Calculations on KLiCdSe₂ in #12 with r²SCAN yield an electron effective mass of 0.24 m_0.

With r2SCAN+rVV10, we obtain for Cs3Sr2UTe6 in C2/m a Cs-projected mean phonon frequency of 56 cm^-1, a Sr-projected mean phonon frequency of 106 cm^-1, a U-projected mean phonon frequency of 99 cm^-1 and a Te-projected mean phonon frequency of 87 cm^-1.

Calculations on SrHfAs₂O₈ in #164 with r2SCAN+D3(BJ) yield a calculated minimum vertical band gap of 4.726 eV.

With r²SCAN, we obtain for Ti₃Ta₂Rh in #65 a plasma frequency of 3.32 eV, a root-mean-square Fermi velocity of 2.60 ×10⁵ m/s, a resistivity–mean free path product (ρλ) of 13.0 ×10⁻¹⁶ Ω m², a minimum plasma frequency of 2.81 eV, a Drude plasma energy (maximum over directions) of 3.61 eV and a ρλ along the most favorable axis of 11.0 ×10⁻¹⁶ Ω m².